Simulation summary

compound & symmetry & method & result \\
\hline
C13H11N3O7 & P21 & r2SCAN+rVV10 shifted to the HSE06 gap & refractive index at 589 nm (at 15° from a) 1.64; refractive index at 589 nm (along b) 1.93; refractive index at 589 nm (at 20° from c) 1.99 \\
K2Mg(NH2)4 & P21/c & r2SCAN shifted to the HSE06 gap & refractive index at 589 nm (along a) 1.58; refractive index at 589 nm (along b) 1.62; refractive index at 589 nm (perpendicular to the ab plane) 1.63 \\